Calculated properties

[r2SCAN] RhLa₆O₁₂ in R-3: G = 51.1 GPa, E = 135 GPa, Poisson's coefficient ν = 0.32, density = 6.18 g cm⁻³, inverse volume compressibility = 127 GPa, A^U = 0.04
[r2SCAN] Ru₃ZrSc₂Ge₃ in Amm2: G = 90.8 GPa, E = 231 GPa, Poisson's coefficient ν = 0.27, density = 7.96 g cm⁻³, inverse volume compressibility = 168 GPa, A^U = 0.41
[r2SCAN] lead-tin yellow type I (SnPb₂O₄) in P4₂/mbc: G = 15 GPa, E = 42 GPa
[r2SCAN] Ni₂Co₃Fe₃ in Immm: G = 89.0 GPa, E = 233 GPa, Poisson's coefficient ν = 0.31, density = 8.55 g cm⁻³, inverse volume compressibility = 200 GPa, A^U = 3.0
[r²SCAN+rVV10] CoAl2O4 in Fd-3m: G = 98 GPa, E = 255 GPa; vs observed: Young's modulus = 285 GPa (ceramic, 298 K, extrapolated to zero porosity)
[r²SCAN+rVV10] BiAu₂Sb in R-3m: G = 20.4 GPa, E = 56.9 GPa, Poisson's coefficient ν = 0.40, density = 12.6 g cm⁻³, inverse volume compressibility = 93.1 GPa, A^U = 13
[r2SCAN] ScKH₂As₂O₈ in C2/c: G = 26.0 GPa, E = 66.1 GPa, Poisson's coefficient ν = 0.27, density = 3.13 g cm⁻³, inverse volume compressibility = 40.7 GPa, A^U = 1.6
[r2SCAN] Ir₂HfSc in I4/mmm: G = 79.5 GPa, E = 211 GPa, Poisson's coefficient ν = 0.33, density = 14.9 g cm⁻³, inverse volume compressibility = 202 GPa, A^U = 0.17